Computed values

In$_4$MnRh$_2$ in P4/mmm by MACE-MPA-0 (machine-learned potential) -> unit-cell volume 134.1 Å³, number of atoms in the cell 7
AcK$_4$O$_8$Pm$_3$ in R-3m by r2SCAN -> unit-cell volume (hexagonal axes) 867.4 Å³, number of atoms in the cell 48, volume per atom 18.07 Å³
Cs36CrAg17Bi18 in P-1 by r2SCAN -> unit-cell volume 3204 Å³, number of atoms in the cell 72
SiTi$_3$ in P4$_2$/n by r2SCAN -> unit-cell volume 523.8 Å³, number of atoms in the cell 32
HfN$_3$NbZr in Fmm2 by PBEsol -> unit-cell volume 269.3 Å³, number of atoms in the cell 24
wurtzite magnesium telluride by PBEsol (remark: doubtful) -> unit-cell volume 133.6 Å³, number of formula units Z 2, volume per atom 33.41 Å³
FNiSe$_5$Si$_2$ in Pc by r2SCAN+rVV10 -> unit-cell volume (72 atoms) 1689 Å³
BiMg$_4$Sb$_3$Sr$_2$ in Amm2 by PET-OMAD-S (machine-learned potential) -> unit-cell volume (Z = 2) 576.3 Å³
Ca$_6$NOSi$_2$ in Fm-3m by r2SCAN -> unit-cell volume 850.0 Å³, number of formula units Z 4, volume per atom 21.25 Å³
S$_3$Se$_3$TiV$_2$ in P3m1 by rVV10 -> unit-cell volume (9 atoms) 179.7 Å³, volume per atom 19.97 Å³
MgO$_2$Zn in P4/mmm by PBEsol -> unit-cell volume 38.41 Å³, number of formula units Z 1, volume per atom 9.602 Å³
GaSrLiP₂ in I4̄m2, no. 119 by PBEsol -> unit-cell volume 191.5 Å³, number of atoms in the cell 10, volume per atom 19.15 Å³
ordered Ta$_{0.75}$Nb$_{0.25}$C in Cmmm by PBEsol -> unit-cell volume 175.6 Å³, number of atoms in the cell 16, volume per atom 10.97 Å³
AlCo$_5$ in P-62m by r2SCAN (remark: doubtful) -> unit-cell volume (Z = 1) 66.58 Å³
V3Ru in Fm-3m by r2SCAN -> unit-cell volume 210.1 Å³, number of formula units Z 4
AlCdInSe$_4$ in I-4 by BLYP -> unit-cell volume (Z = 2) 429.1 Å³
HInO$_2$ in R3m by r2SCAN -> unit-cell volume (hexagonal axes) 133.6 Å³, number of atoms in the cell 12, volume per atom 11.13 Å³
Ir$_2$SiZr in Pnma by r2SCAN -> unit-cell volume (16 atoms) 248.8 Å³
AsIn$_3$Sb$_2$ in I-4m2 by PBE -> unit-cell volume 409.7 Å³, number of formula units Z 2
Br$_3$LiSr in Pnma by r2SCAN+rVV10 -> unit-cell volume 531.2 Å³, number of atoms in the cell 20
Zn3Au3GaSb in R3m by PBE -> unit-cell volume (hexagonal axes, Z = 3) 453.8 Å³
ordered In$_2$Se$_{2.5}$S$_{0.5}$ in I-4m2 by r2SCAN+rVV10 -> unit-cell volume 2123 Å³, number of atoms in the cell 80
B$_2$GeO$_6$Pb in R-3 by PBE -> unit-cell volume (hexagonal axes, 30 atoms) 342.8 Å³
Cs2WCl4F2 in C2/m by r2SCAN+U+rVV10 -> unit-cell volume (18 atoms) 474.8 Å³